{"formula": "SrPtGa2Ge", "sg": "Imm2", "xc": "DFT (r2SCAN)", "nearest neighbours (Pt–Ga) [Å]": 2.56, "nearest neighbours (Ga–Ga) [Å]": 2.57, "nearest neighbours (Ga–Ge) [Å]": 2.57, "nearest neighbours (Sr–Ge) [Å]": 3.30}
{"formula": "Zr2Si", "sg": "I4/mmm", "xc": "DFT (r2SCAN)", "nearest neighbours (Zr–Si) [Å]": 2.77, "nearest neighbours (Zr–Zr) [Å]": 2.77}
{"formula": "copper(II) aluminate", "sg": "Cm, No. 8", "xc": "DFT (r2SCAN)", "nearest neighbours (Al–O) [Å]": 1.79, "nearest neighbours (Cu–O) [Å]": 1.92}
{"formula": "Th2BeC2", "sg": "I4/mmm", "xc": "DFT (r2SCAN)", "nearest neighbours (Be–C) [Å]": 1.75, "nearest neighbours (Th–C) [Å]": 2.42}
{"formula": "NdSeCl", "sg": "Pnma", "xc": "r2SCAN+rVV10", "nearest neighbours (Nd–Cl) [Å]": 2.89, "nearest neighbours (Nd–Se) [Å]": 2.92}
{"formula": "TlFeW2O8", "sg": "P-3m1, No. 164", "xc": "r2SCAN+U", "nearest neighbours (W–O) [Å]": 1.74, "nearest neighbours (Fe–O) [Å]": 2.00, "nearest neighbours (Tl–O) [Å]": 2.97}
{"formula": "La2SeS2", "sg": "Cmc2_1, No. 36", "xc": "r2SCAN+rVV10", "nearest neighbours (La–S) [Å]": 2.90, "nearest neighbours (La–Se) [Å]": 3.01}
{"formula": "MnCo4Ga5", "sg": "P4/mmm, No. 123", "xc": "DFT (r2SCAN)", "nearest neighbours (Co–Ga) [Å]": 2.46, "nearest neighbours (Mn–Ga) [Å]": 2.63}